GGA-PBE gives CaSrF4 in P4/mmm an E_mix (ref. CaF2 and SrF2, both Fm-3m) of 15.59 meV atom⁻¹.